Compound & Space group & Theory & Result \\
\hline
Cd2(HF2)(PF6)F2 & P-1 & DFT (r2SCAN) & unit cell volume (Z = 1) 154.7 Å³; volume per atom 11.05 Å³ \\
MgIn2HfO6 & P-3m1 & PET-MAD-S 1.6 (machine-learned potential) & conventional cell volume 126.8 Å³; number of formula units Z 1; volume per atom 12.68 Å³ \\
NbZr2TiN2 & Amm2 & DFT (r2SCAN) & unit cell volume (12 atoms) 174.0 Å³ \\
RbO4Cl & I-42m & OFR2 & unit cell volume 224.3 Å³; number of formula units Z 2; volume per atom 18.69 Å³ \\
AlRhH6 & R-3m & DFT (PBEsol) & cell volume V (hexagonal axes, 24 atoms) 157.4 Å³; volume per atom 6.560 Å³ \\
MgTcH8 & P-1 & DFT (r2SCAN) & volume of the conventional unit cell (Z = 2) 157.6 Å³; volume per atom 7.880 Å³ \\
V2GeO & R3m & DFT (PBEsol) & cell volume V (hexagonal axes, Z = 3) 134.0 Å³ \\
Cs3Tl2I2Br5 & I4/mmm & r2SCAN+rVV10 & unit cell volume (Z = 2) 991.9 Å³ \\
K2AgF3 & P-3m1 & PET-MAD-S 1.6+D3(BJ) (machine-learned potential) & unit cell volume (Z = 1) 101.9 Å³; volume per atom 16.99 Å³ \\
Pt3Mg & Pm-3m & DFT (r2SCAN) & unit cell volume (4 atoms) 60.64 Å³ \\
Ti3Rh2Cu & P-3m1 & MACE-MPA-0 (machine-learned potential) & unit cell volume 89.36 Å³; number of formula units Z 1 \\
MnGa2Al6 & P-62m & MACE-MPA-0 (machine-learned potential) & conventional cell volume (Z = 1) 138.6 Å³ \\